First-principles data

crystal, space group, experimental value, theory, remark, result
Ti₆CSe₂, C2/m, -, PBEsol+DMFT, -, linear specific heat coefficient γ 17.883 mJ/(mol K²)
Mn₂Al₂Ge, P3̄m1, -, PBEsol+DMFT, -, linear specific heat coefficient γ 87.80 mJ/(mol K²)
Cs₂Ni₃InF₁₂, R3̄m, -, r²SCAN+U, -, E above hull 0.0 meV per atom; density of states at the Fermi level 0.018 per eV per atom; bare Sommerfeld coefficient 0.7 mJ/(mol K²); ρ 4.64 g/cm3
Ti₃Nb₂Rh₂, I4/mmm, -, r2SCAN, -, E above hull 29 meV per atom; cohesive energy of the solid 5.90 eV atom⁻¹; density of states at the Fermi level 0.73 per eV per atom; bare Sommerfeld coefficient 12.11 mJ/(mol K²); ρ 8.00 g/cm3
BaFeIrAs₂, I4̄m2, -, r2SCAN, -, E above hull 62 meV per atom; cohesive energy of the solid 4.59 eV atom⁻¹; density of states at the Fermi level 0.65 per eV per atom; bare Sommerfeld coefficient 7.60 mJ/(mol K²); ρ 8.34 g/cm3; E_form (SOC) -0.675 eV atom⁻¹
non-crystalline Ge₂₀Sb₅Te₂₇S₄₈ (at.%), -, -, r²SCAN+rVV10, a learned potential made the glass, vibrational contribution to the entropy at 300 K 4.50 k_B per atom; zero-point vibrational energy 34.1 meV per atom
CoSeS, P2₁3, -, PBEsol+DMFT, -, linear specific heat coefficient γ 11.106 mJ/(mol K²)
CaAgSn2, Cmcm, -, r2SCAN, -, E above hull 64 meV per atom; cohesive energy of the solid 3.23 eV atom⁻¹; density of states at the Fermi level 0.36 per eV per atom; bare Sommerfeld coefficient 3.36 mJ/(mol K²); ρ 6.38 g/cm3; E_form (SOC) -0.360 eV atom⁻¹
LaFeIrSi₂, I4̄m2, -, PBEsol+DMFT, -, linear specific heat coefficient γ 7.110 mJ/(mol K²)
LaAg9Zn3, C2/m, -, r2SCAN, -, E above hull 3 meV per atom; cohesive energy of the solid 2.77 eV atom⁻¹; density of states at the Fermi level 0.38 per eV per atom; bare Sommerfeld coefficient 11.6 mJ/(mol K²); ρ 9.21 g/cm3
La₂FeCoGe₂C, Cm, -, r2SCAN, -, E above hull 50 meV per atom; cohesive energy of the solid 5.21 eV atom⁻¹; density of states at the Fermi level 0.32 per eV per atom; bare Sommerfeld coefficient 5.32 mJ/(mol K²); ρ 6.94 g/cm3
ordered Hf₀.₇₅Ti₀.₂₅O₂, P4̄3m, -, PET-OMAD-S (machine-learned potential), -, softest optical mode frequency at q = 0 (negative if unstable) 106.2 1/cm; directionally averaged linear coefficient of thermal expansion (CTE) at 300 K 7.638 10⁻⁶/K; heat-capacity-weighted average of the mode Grüneisen parameters at 300 K 1.782; CP(T = 300 K) 57.36 J/(mol K); entropy at 298.15 K 57.54 J/(mol K)
LaRuSi, P4/nmm, -, PBEsol+DMFT, -, linear specific heat coefficient γ 5.259 mJ/(mol K²)
Al5O8, P63mc, -, r2SCAN, -, E above hull 111 meV per atom; cohesive energy of the solid 6.20 eV atom⁻¹; density of states at the Fermi level 0.34 per eV per atom; bare Sommerfeld coefficient 10.4 mJ/(mol K²); ρ 3.67 g/cm3
CuZn₂GaTe₄, I4̄2m, -, r²SCAN+rVV10, -, heat capacity at constant volume (50 K) 80.8 J/(mol K); heat capacity at constant volume (100 K) 146.4 J/(mol K); heat capacity at constant volume (200 K) 183.2 J/(mol K); heat capacity at constant volume (298 K) 192.0 J/(mol K); heat capacity at constant volume (600 K) 197.6 J/(mol K); heat capacity at constant volume (1000 K) 199.2 J/(mol K)
YWO₄, C2, -, r²SCAN+U, -, vibrational entropy at 50 K 7.2 J/(mol K); vibrational entropy at 100 K 28.2 J/(mol K); vibrational entropy at 200 K 76.2 J/(mol K); vibrational entropy at 298 K 117.0 J/(mol K); vibrational entropy at 600 K 207.0 J/(mol K); vibrational entropy at 1000 K 279.6 J/(mol K)
Sc₂FeSi₂, C2/m, -, PBEsol+DMFT, -, linear specific heat coefficient γ 10.050 mJ/(mol K²)
IrV₅Te₁₂, Cm, -, r²SCAN+rVV10, -, E above hull 101 meV per atom; cohesive energy of the solid 3.87 eV atom⁻¹; density of states at the Fermi level 0.34 per eV per atom; bare Sommerfeld coefficient 14.6 mJ/(mol K²); ρ 7.00 g/cm3; E_form (SOC) -0.408 eV atom⁻¹
Nb₂CSb₂, R3̄m, -, r²SCAN+rVV10, -, E above hull 85 meV per atom; cohesive energy of the solid 5.77 eV atom⁻¹; density of states at the Fermi level 0.45 per eV per atom; bare Sommerfeld coefficient 5.30 mJ/(mol K²); ρ 7.40 g/cm3; E_form (SOC) -0.398 eV atom⁻¹
Cu, R-3m, "Cu (Fm-3m): heat capacity 24.7 J/(mol K) (average value), standard entropy 33.14 J/(mol K) (298 K); Cu (fcc, Fm-3m): linear thermal expansion coefficient 16.7 10⁻⁶/K (293 K), Grüneisen parameter 1.96", r2SCAN, -, softest optical mode frequency at q = 0 (negative if unstable) 101.2 1/cm; directionally averaged linear coefficient of thermal expansion (CTE) at 300 K 14.42 10⁻⁶/K; heat-capacity-weighted average of the mode Grüneisen parameters at 300 K 2.051; CP(T = 300 K) 24.31 J/(mol K); entropy at 298.15 K 31.74 J/(mol K)
ordered Ta₀.₅Nb₁.₅Ga, Cmmm, -, r2SCAN, -, E above hull 95 meV per atom; cohesive energy of the solid 5.77 eV atom⁻¹; density of states at the Fermi level 0.52 per eV per atom; bare Sommerfeld coefficient 3.69 mJ/(mol K²); ρ 9.81 g/cm3; E_form (SOC) -0.282 eV atom⁻¹
chalcopyrite-type BeSiP₂, -, -, PET-OMAD-S (machine-learned potential), -, directionally averaged linear coefficient of thermal expansion (CTE) at 300 K 3.058 10⁻⁶/K; heat-capacity-weighted average of the mode Grüneisen parameters at 300 K 0.453; CP(T = 300 K) 75.36 J/(mol K); entropy at 298.15 K 68.96 J/(mol K)
HfNiIrGa, F-43m, -, r2SCAN, -, E above hull 56 meV per atom; cohesive energy of the solid 5.94 eV atom⁻¹; density of states at the Fermi level 0.16 per eV per atom; bare Sommerfeld coefficient 1.48 mJ/(mol K²); ρ 13.93 g/cm3; E_form (SOC) -0.688 eV atom⁻¹
Hf₄InAlN₂, P6̄m2, -, r2SCAN, -, E above hull 19 meV per atom; cohesive energy of the solid 6.28 eV atom⁻¹; density of states at the Fermi level 0.31 per eV per atom; bare Sommerfeld coefficient 5.92 mJ/(mol K²); ρ 11.34 g/cm3; E_form (SOC) -1.153 eV atom⁻¹